Simulation summary

r2SCAN meta-GGA predicts that SnTl$_{2}$F$_{4}$ in P2$_{1}$/m has a ΔE(VB1–VB2) of 1.00 eV.
HSE06 hybrid DFT gives CdCuF$_{4}$ in I4/mcm a computed bandgap of 5.46 eV.